Formula  Space group  Functional  Result
Heusler TiCo$_{2}$Si  -  HSE06+D3  volume of the conventional unit cell (16 atoms) 179.7 Å³
CsKH2I4  I422  r2SCAN meta-GGA  volume of the conventional unit cell 631.9 Å³; number of atoms in the cell 16
orthorhombic Co$_{3}$RuSi$_{8}$  Cmmm  DFT (PBE)  cell volume 321.5 Å³; number of formula units Z 2
antiperovskite PbCa$_{3}$O  -  DFT (PBE)  volume of the conventional unit cell (Z = 1) 115.8 Å³; volume per atom 23.15 Å³